Calculated properties

[r2SCAN+rVV10] antimony (0001)/single-layer antimony telluride junction: unrelaxed work of adhesion = 0.364 J m-2, vertical distance between the monolayer and the surface = 2.90 Å, WF of the contact = 4.18 eV, E_vac(with sheet) − E_vac(without sheet) = 0.0247 eV
[r2SCANh] tetragonal AsBa4BrTe2 in #139: calculated lowest direct bandgap = 1.60 eV, calculated band gap with SOC = 1.48 eV, density ρ = 4.78 g cm⁻³, energy above the lowest-energy combination of other phases = 24 meV atom⁻¹
[r2SCAN with HSE06 band edges] orthorhombic Pd3Se8Ta2 in #55, Ta-on-Pd antisite (TaPd), 4g position, fractional coordinates 0.14, 0.28, 0, growth environment where the defect forms most readily (remark: further charges may be stable): defect formation energy with EF halfway between the VBM and CBM = 0.64 eV
[r2SCAN] UHfN2 in R-3m: σ_abs/V for a small spherical nanoparticle in water at λ = 400–700 nm = 24 μm²/μm³, σ_abs/V for a small spherical nanoparticle in water at λ = 700–1350 nm = 6.5 μm²/μm³
[HSE06] AgCuAl2O4 in P-6m2: magnetic moment per atom = 0.0 μB per atom
[r2SCAN] monoclinic Ga2In4P3Sb3 in #5, neutral Ga-on-P antisite (GaP) (next to 1 Ga and 3 In), 24-site supercell, all Δμ = 0 relative to the elemental phases (remark: doubtful): defect formation enthalpy ΔHf = 1.6 eV
[r2SCAN+rVV10] monoclinic AsBa4H5 in #12: formation energy from the elements = -0.8 eV/atom
[LDA] A15 trichromium silicide, -1.2% (001) biaxial strain: density of electronic states g(E) within roughly 0.2 eV on either side of the Fermi level = 0.659 states/eV per atom
[r2SCAN] PrMgSn in Pnma (remark: 4f levels left out): calculated band gap with SOC = 0.00 eV
[r2SCAN] cubic BiMgNi4 in #216: plasma frequency ωp = 3.06 eV, vF,rms = 2.40 ×10⁵ m/s, bulk resistivity × electron mean free path = 13.1 ×10⁻¹⁶ Ω m²
[r2SCAN] tetragonal Cs2F5NaOZr in #107: Na quadrupolar coupling magnitude = 1.69 MHz, highest Na NQR frequency = 0.844 MHz, electric field gradient Vzz at Zr = -10.7 ×10²¹ V/m², Zr quadrupolar asymmetry parameter ηQ = 0.00, Zr quadrupolar coupling magnitude = 45.6 MHz, highest Zr NQR frequency = 13.7 MHz
[r2SCAN] Ca6Ag5In in Cmmm: Re εr at 633 nm wavelength = -7.0, imaginary part of the dielectric constant at a wavelength of 633 nm = 6.2
[r2SCAN] orthorhombic GeNi2P in #62: Fermi-level density of states = 0.30 per eV per atom
[r2SCAN+rVV10] α-W (111) deposited on bismuth (0001): work of separation = 2.26 J m-2, shortest interfacial contact distance = 2.92 Å, ΔΦ (W relative to Bi) = 0.121 eV
[phonons at Γ and the response to a field (r2SCAN)] orthorhombic LiN3Si2 in #36: AMSET input static dielectric constant ε0 = 8.5, ħω_po = 103 meV
[r2SCAN+rVV10] trigonal As2Cr2Sc in #164: average volume per atom = 17 A^3/atom